DFT results

Crystal; Symmetry; Method; Density [g/cm³]; Mean distance to the nearest neighbour [Å]; Lattice constant a [Å]; Lattice constant c [Å]; Mean distance from the Ga site to its first shell of neighbours [Å]
As2Ga6N3P; P31m; DFT (r2SCAN); 5.441; 2.084; 6.169; 5.937; 2.104